DFT results

Calculations on holes in CdGaSbSe (space group R3m) with r2SCAN + spin-orbit coupling (remark: The undoped crystal's own electrons and holes change the coefficient by 10 μV/K or more up to 10¹⁸ per cm³ at 600 K and up to 10¹⁸ at 900 K, and the second set's often at heavier doping and lower temperature too. Those values hang on the gap, and on giving electrons and holes the same relaxation time. r2SCAN usually makes a gap too narrow. HSE06 gives these bands a gap of 0.74 eV) yield a peak relaxation-time-normalized power factor at 300 K of 2.8 ×10¹⁰ W/(m K² s), a peak relaxation-time-normalized power factor at 600 K of 9.8 ×10¹⁰ W/(m K² s) and a peak relaxation-time-normalized power factor at 900 K of 20 ×10¹⁰ W/(m K² s).
With r²SCAN, we obtain for Sc2NiPdGa4 (space group Amm2) a L* of 77, a CIE a* of 0.00, a color parameter b* of 3 and a chroma C* of 3.
Calculations on BaCeAs$_2$O$_8$ (space group P$\bar{3}$, trigonal) with r²SCAN yield an electron DOS effective mass of 49 mₑ, an effective density of states in the conduction band at 300 K of 8.7e+21 cm^-3, an E$_{CB2}$ − E$_{CB1}$ of 0.16 eV, a hole effective mass of 4.7 mₑ, a hole density-of-states effective mass of 8.8 mₑ and an effective DOS N$_v$ (T = 300 K) of 6.6e+20 cm^-3.
With vdW-DF, we obtain for Ti$_2$STe$_3$ (space group Pm, monoclinic) a computed energy band gap of 0.00 eV.
Calculations on Sb$_3$Te$_2$ (space group R$\bar{3}$m, rhombohedral) with G0W0@r2SCAN yield a G0W0 electron lifetime at 2 eV of 12.3 fs, a G0W0 electron inelastic mean free path at 2 eV of 12.5 nm, a G0W0 electron inelastic mean free path at 5 eV of 2.1 nm, a G0W0 quasiparticle lifetime of holes 2 eV below the Fermi level of 5.6 fs and a hot-hole inelastic mean free path λ$_h$ at 2 eV from one-shot GW of 5.0 nm.
Calculations on Al$_{10}$Fe$_2$Y (space group Cmcm, orthorhombic) with r²SCAN yield a maximum sphere-projected spin moment of 0.85 Bohr magnetons and an energy of the most stable non-altermagnetic spin configuration with respect to the most stable altermagnetic one of -5.1 meV per magnetic atom.
Calculations on InPd$_2$Sc$_3$ (space group P4/mmm, tetragonal) with r²SCAN (remark: metallic, and in good metals electrons carry most of the heat) yield a B/G of 2.50, a longitudinal sound velocity of 4.78 km s⁻¹, a transverse elastic wave velocity v$_t$ of 2.44 km s⁻¹, a v$_m$ of 2.74 km s⁻¹, a Θ$_D$ of 303 K and a lower limit of lattice thermal conductivity of 0.74 W/m·K.
Calculations on KSe4S4 (space group I-4) with PBEsol (remark: doubtful: it relaxed to a cell whose proportions differ from the given one's by over 8%) yield a computed energy band gap of 0.00 eV.
Calculations on Ni2HfZrS6 (space group P3m1) with r2SCAN+rVV10 (remark: the magnetic order is undecided) yield a largest atom-resolved magnetic moment of 1.13 Bohr magnetons, a magnetization of 0.01 T and an absolute value of the spin polarization at E$_F$ of 26 %.
Calculations on PdCu6Zn2 (space group C2/m) with r²SCAN yield a bare intraband plasma frequency ħω_p of 7.85 eV, a minimum unscreened plasma energy over polarizations of 6.55 eV, a lowest-energy plasmon of 10.24 eV, a plasmonic FOM (−Re ε/Im ε) at 633 nm of 2.2, a total solar absorptance of an opaque surface of 20 % and a daylight transmission at 10 nm thickness of 44 %.
Calculations on rutile NiF2 (space group P42/mnm) with PBE yield a computed energy band gap of 1.34 eV. Experiment gives NiF2 (P42/mnm) a band gap of 9.0 eV.
Calculations on Cu$_3$PO$_4$F$_3$ (space group R3, rhombohedral) with r²SCAN yield a B/G of 2.81, a longitudinal sound velocity of 4.23 km s⁻¹, a transverse elastic wave velocity v$_t$ of 2.08 km s⁻¹, a v$_m$ of 2.33 km s⁻¹, a Θ$_D$ of 286 K and a lower limit of lattice thermal conductivity of 0.79 W/m·K.
Calculations on Ca4SiO2 (space group I4/mmm) with r²SCAN (remark: the magnetic order is undecided) yield a net magnetization of 0.04 μ_B/atom.
With r²SCAN, we obtain for Co$_2$N (dicobalt nitride) (space group Cmmm, orthorhombic) an avg. Bader vol. (Co) of 10.0 Å^3 and an avg. Bader vol. (N) of 8.1 Å^3.
With r²SCAN, we obtain for Ta$_4$Li$_2$O$_{11}$ (space group R$\bar{3}$c, rhombohedral) a one-dimensional rms displacement of Li atoms at 0 K of 0.104 Å, a one-dimensional rms displacement of Ta atoms at 0 K of 0.028 Å and a one-dimensional rms displacement of O atoms at 0 K of 0.055 Å.
Calculations on PdPtZr$_6$ (space group Pm$\bar{3}$, cubic) with HSE06 yield a density of states within about 0.2 eV of the Fermi energy of 0.761 states/eV per atom.
Calculations on Bi$_2$YbCaRb$_2$ (space group P$\bar{4}$m2, tetragonal) with r2SCAN+rVV10 yield a distance to the convex hull of 1 meV atom⁻¹, a cohesive energy of 2.71 eV per atom, a mass density of 5.32 g/cc and an energy of formation including the spin-orbit interaction of -0.812 eV per atom.
With r2SCAN+rVV10, we obtain for fibrous red phosphorus (at T = 600 K) a lattice thermal conductivity along the a axis within a single 100 nm grain of 1.6 W/m·K, an intragranular κ$_{lat}$ along the b axis (grain size 100 nm) of 4.5 W/m·K and a grain-interior phonon thermal conductivity parallel to c at 100 nm grain size of 1.4 W/m·K.
With r²SCAN, we obtain for Sc3FeGa3Sn2 (space group P-62m) a size of the spin moment per iron atom with spin-orbit interaction included of 1.46 Bohr magnetons.
With r²SCAN, we obtain for a ZrPd$_3$/4H-SiC (000$\bar{1}$) stack an interfacial energy of 1.44 J m⁻².
Calculations on Sn$_3$Pd$_4$La$_2$ (space group Cmce, orthorhombic) with r²SCAN yield a bare intraband plasma frequency ħω_p of 2.86 eV, a minimum unscreened plasma energy over polarizations of 2.31 eV, a lowest-energy plasmon of 12.20 eV, a plasmonic FOM (−Re ε/Im ε) at 633 nm of 0.17, a total solar absorptance of an opaque surface of 43 % and a daylight transmission at 10 nm thickness of 31 %.
With r²SCAN, we obtain for Y6N3S2O (space group C2/m) (on the lattice of Sc6N3S2O) a lowest zone-center optical phonon frequency (negative if imaginary) of 168.8 1/cm.
Calculations on Pt$_5$Zr$_3$ (space group P4/mmm, tetragonal) with r²SCAN yield a mean net atomic charge of Zr from Bader analysis of 1.86 e and a mean net atomic charge of Pt from Bader analysis of -1.12 e.
With r²SCAN, we obtain for Mn$_3$GaN (manganese gallium nitride) (space group Pm$\bar{3}$m, cubic) (remark: has imaginary modes) a most negative phonon frequency of -21 1/cm and a maximum phonon frequency of 584 1/cm.
With r²SCAN, we obtain for GaSiO$_3$ (space group P$\bar{3}$1m, trigonal) a bulk modulus K of 158 GPa.
With PBEsol+DMFT, we obtain for Mo$_2$VPt$_2$Se$_{10}$ (space group P$\bar{3}$m1, trigonal) a largest long-lived d-shell local moment in the paramagnetic state of 1.198 Bohr magnetons, a maximum short-time (τ = 0) d-shell moment of 2.111 Bohr magnetons and a mass enhancement factor of 1.882.
With PBEsol, we obtain for Y2Sc3In2N7 (space group R3m) a bulk modulus K of 189 GPa.
With r²SCAN, we obtain for BaPd2Sn (space group Pmmn) a N(E$_F$) with SOC of 0.63 per eV per atom.
Calculations on a Sc vacancy in Sc$_2$Se$_2$S (space group C2/m, monoclinic) (2d site at (0, 0.5, 0.5), at the chemical potential limit giving the lowest defect formation energy) with r2SCAN with HSE06 band edges (remark: further charges may be stable) yield an E$_f$(q = +1, E$_F$ = E$_{VBM}$) of 2.45 eV, an E$_f$(q = 0, E$_F$ = E$_{VBM}$) of 3.01 eV, an E$_f$(q = -1, E$_F$ = E$_{VBM}$) of 3.06 eV and an E$_f$(q = -3, E$_F$ = E$_{VBM}$) of 3.55 eV.
With r2SCAN+rVV10 and PBEsol+U, we obtain for MnSb$_4$Se$_7$ (space group C2/m, monoclinic) (remark: has imaginary modes) a high-frequency relative permittivity of 21.3, a RI of 4.61, an optical birefringence of 1.442, a normal-incidence reflectance below the band gap of 0.414, an electronic dipole polarizability of 66.2 Å³ per formula unit and a highest polar longitudinal optical phonon frequency of 233 1/cm.
Calculations on ZnSe$_2$O$_5$ (zinc diselenite) (space group C2/c, monoclinic) with r²SCAN yield an elastic modulus c$_{44}$ of 27.2 GPa, an elastic modulus c$_{55}$ of 16.8 GPa, an elastic modulus c$_{66}$ of 29.5 GPa, an elastic modulus c$_{15}$ of -2.7 GPa, an elastic modulus c$_{25}$ of -4.3 GPa and an elastic modulus c$_{35}$ of -0.1 GPa.
With PET-OMat-S (machine-learned potential), we obtain for Co$_4$Fe$_3$Ge (space group P4/mmm, tetragonal) (P = 8 GPa) a lowest zone-center optical phonon frequency (negative if imaginary) of 127.1 1/cm.